DFT results

[r²SCAN] LuSc2Pd4Si4 (Immm): Vzz at the Lu nucleus = -5.32 ×10²¹ V/m², ηQ(Lu) = 0.76, magnitude of the Lu quadrupole coupling constant = 449 MHz, highest Lu NQR frequency = 90.3 MHz, Vzz at the Sc nucleus = 0.97 ×10²¹ V/m², ηQ(Sc) = 0.55
[r²SCAN] Hf₃MoAl₈ (R3m): Vzz at the Mo nucleus = -0.76 ×10²¹ V/m², ηQ(Mo) = 0.00, magnitude of the Mo quadrupole coupling constant = 0.404 MHz, highest Mo NQR frequency = 0.121 MHz
[r²SCAN] Mg₅PdZn₂ (I4/mcm): Vzz at the Pd nucleus = 1.22 ×10²¹ V/m², ηQ(Pd) = 0.00, magnitude of the Pd quadrupole coupling constant = 19.5 MHz, highest Pd NQR frequency = 5.84 MHz, Vzz at the Zn nucleus = -4.13 ×10²¹ V/m², ηQ(Zn) = 0.01
[r²SCAN] Y2Cu2Ga3 (Cmcm): Vzz at the Cu nucleus = -2.78 ×10²¹ V/m², ηQ(Cu) = 0.13, magnitude of the Cu quadrupole coupling constant = 14.8 MHz, highest Cu NQR frequency = 7.43 MHz